Simulation summary

## PtC4N2H16Cl6 in Immm
r2SCAN+rVV10 results
remark: has imaginary modes; without LO-TO splitting
ω_max(Γ): 3369 1/cm

## As2Bi4S3 in P-3m1
HSE06 + spin-orbit coupling results
intrinsic thermopower at 300 K with a scattering rate proportional to the density of states: -135 μV/K
intrinsic thermopower at 600 K with a scattering rate proportional to the density of states: -90 μV/K
intrinsic thermopower at 900 K with a scattering rate proportional to the density of states: -109 μV/K

## Rb3NdTm2Se6 in C2/m
r2SCAN+rVV10 results
energy separation ΔE to the next valence band: 0.00 eV

## CaGaRu in P4/nmm
DFT (r2SCAN) results
L*: 72
CIELAB red-green coordinate a*: -2
yellowness (b*): 2
C*ab: 3

## thiourea (CH4N2S) phase VI
r2SCAN+D3(BJ) results
unit cell dimension a: 7.170 Å
lattice parameter b: 24.93 Å
lattice parameter c: 5.576 Å
mass density: 1.522 g/cc
mean nearest-neighbour (NN) spacing: 1.141 Å
shortest N–neighbor distance in the first coordination shell: 1.011 Å

## ScSbSe3 in R3m
r2SCAN+rVV10 and r2SCAN results
maximum thickness-shear-mode (TSM) coupling coefficient k²: 9.9 %
maximum e31,f: 1.41 C/m2
maximum piezoelectric energy-harvesting figure of merit (FOM): 4.1 GPa

## AlAs2LiO7 in C2
DFT (r2SCAN) results
frequency of the most intense Raman mode: 886 1/cm
area percentage of the strongest Raman peak: 18
Raman efficiency of the strongest peak: 66 ×10⁻⁹ per cm per sr
total Raman scattering efficiency: 370 ×10⁻⁹ per cm per sr
Tr(ε∞)/3: 3.08

## Cs2PbCl6 in Fm-3m, electrons
HSE06 + spin-orbit coupling results
thermopower at 900 K for a doping level of 1e+18 cm⁻³: -546 μV/K
thermopower at 900 K for a doping level of 1e+19 cm⁻³: -349 μV/K
thermopower at 900 K for a doping level of 1e+20 cm⁻³: -166 μV/K

## Ge2Pd3 in Cmcm
DFT (r2SCAN) results
absorptive part of the interband relative permittivity at 3 eV: 12
absorptive part of the interband relative permittivity at 5 eV: 7.6

## Ga2LaNi4Y in P-6m2
DFT (r2SCAN) results
average volume per atom: 17.3 Å³ per atom

## amorphous Sb25Se44S31
r2SCAN+rVV10 results
remark: a learned potential made the glass; this method failed its lab check; its conductivities tend to be low
Allen-Feldman thermal conductivity at 100 K: 0.135 W m-1 K-1
Allen-Feldman thermal conductivity at 150 K: 0.142 W m-1 K-1
Allen-Feldman thermal conductivity at 200 K: 0.145 W m-1 K-1
Allen-Feldman thermal conductivity at 250 K: 0.146 W m-1 K-1
Allen-Feldman thermal conductivity at 400 K: 0.148 W m-1 K-1
Allen-Feldman thermal conductivity at 500 K: 0.148 W m-1 K-1

## Br3FMnTl2 in Immm
hybrid DFT (HSE06) results
max abs(m) in Mn atomic spheres: 4.11 Bohr magnetons

## Y2MoO6(010) [C2/c] deposited on BiVO4(010) [C2/c]
r2SCAN+rVV10 results
interfacial work of separation: 1.90 J/m²
minimum interfacial distance: 2.14 Å
potential step due to the interface dipole: -0.382 eV

## Sb5Se in Imm2
r2SCAN+rVV10 results
remark: metallic, and in good metals electrons carry most of the heat
ratio of bulk modulus to shear modulus: 2.36
longitudinal wave speed cL: 3.19 km s⁻¹
sound velocity vT (shear mode): 1.66 km s⁻¹
mean sound speed: 1.86 km s⁻¹
TD: 180 K
κL,min: 0.38 W m-1 K-1

## ordered In0.75Al0.25As0.5Sb0.5 in Fmm2
hybrid DFT (HSE06) results
theoretical direct band gap: 0.502 eV

## CaNb2S4 in Pbcm
r2SCAN shifted to the HSE06 gap results
theoretical absorption onset energy minus bandgap: 0.67 eV
direct-transition absorption onset at α = 10 × 10⁴ cm⁻¹: 2.03 eV
ideal solar cell efficiency for a 0.5 μm thick absorber with direct absorption only: 16.1 %